[PBEsol] Lu2NbO8V (I-4): average ε∞ = 5.207, polarization-averaged long-wavelength refractive index = 2.282, birefringence n∥ − n⊥ relative to the optic axis = -0.097
[PBEsol] Rb2SnZn2Te4 (C2/m) (remark: doubtful): average ε∞ = 8.724, polarization-averaged long-wavelength refractive index = 2.954
[LDA] NaBC (P63/mmc), +1.5% biaxial strain in the (0001) plane (remark: doubtful): average ε∞ = 8.885, polarization-averaged long-wavelength refractive index = 2.981
[PBEsol+D3(BJ)] Au2ZnCl4 (I-4) (remark: doubtful): average ε∞ = 4.729, polarization-averaged long-wavelength refractive index = 2.175
[HLE16] KSr2Nb3O10 (P4/mmm): average ε∞ = 4.259, polarization-averaged long-wavelength refractive index = 2.064, birefringence n∥ − n⊥ relative to the optic axis = -0.292
[PBEsol] CsMg4PAs2 (P4/mmm) (remark: doubtful): average ε∞ = 7.501, average lattice thermal conductivity at 300 K = 1.988 W/m-K, lattice thermal conductivity perpendicular to the c axis at 300 K = 2.625 W/m-K, phonon thermal conductivity along the c-axis at 300 K = 0.715 W/m-K, directionally averaged lattice thermal conductivity at 300 K without isotope scattering = 2.027 W/m-K, polarization-averaged long-wavelength refractive index = 2.739
[r2SCAN+D3(BJ)-ATM] AlLuO6Sc2 (R3): average ε∞ = 4.063, polarization-averaged long-wavelength refractive index = 2.016, birefringence n∥ − n⊥ relative to the optic axis = -0.066
[AM05] Mg2ZnC3N6 (C2/m): average ε∞ = 3.794, polarization-averaged long-wavelength refractive index = 1.948
[PBEsol] Cl4Cs2I2Sn (I4/mmm) (remark: doubtful): average ε∞ = 3.667, polarization-averaged long-wavelength refractive index = 1.915
[N12] sodium bismuth disulfide (I41/amd) (remark: doubtful): average ε∞ = 9.480, polarization-averaged long-wavelength refractive index = 3.079
[LDA] Br2CaH4O2 (C2/m): average ε∞ = 2.564, polarization-averaged long-wavelength refractive index = 1.601
[r2SCAN] Cl2I2MgRb2 (I4/mmm): average ε∞ = 2.653, polarization-averaged long-wavelength refractive index = 1.629, birefringence n∥ − n⊥ relative to the optic axis = -0.102
[PBEsol] LiSrSb (P63/mmc) (remark: doubtful): average ε∞ = 10.39, polarization-averaged long-wavelength refractive index = 3.224
[PBEsol] Cs2F6FrSc (I4/m): average ε∞ = 2.416, polarization-averaged long-wavelength refractive index = 1.554, birefringence n∥ − n⊥ relative to the optic axis = 0.017
[r2SCAN] CaCdMg2O4 (Cmmm), -3% (001) biaxial strain: average ε∞ = 3.679, polarization-averaged long-wavelength refractive index = 1.918
[r2SCAN] Mg5CdTe6 (P31m): average ε∞ = 5.270, polarization-averaged long-wavelength refractive index = 2.296, birefringence n∥ − n⊥ relative to the optic axis = 0.019